Simulation summary

According to PBEsol+DMFT, TaVGe (Imma, orthorhombic) (-2.4% uniaxial strain along [100]) has a largest long-lived d-shell local moment in the paramagnetic state of 0.205 μB, a maximum equal-time d-shell moment of 1.836 μB and a mass enhancement m*/m of 1.146.
At the PBEsol+DMFT level, Pt₇Ni (Fm3̄m, cubic) shows a largest long-lived d-shell local moment in the paramagnetic state of 0.797 μB and a maximum equal-time d-shell moment of 1.052 μB.
According to PBEsol+DMFT, TiMnPdCd (Pmmm) (+1.5% biaxial strain in the (010) plane, other dimensions held) has a largest long-lived d-shell local moment in the paramagnetic state of 2.196 μB and a maximum equal-time d-shell moment of 2.838 μB.
At the PBEsol+DMFT level, TlPdF₃ (Pm3̄m, cubic) shows a largest long-lived d-shell local moment in the paramagnetic state of 1.821 μB and a maximum equal-time d-shell moment of 1.866 μB.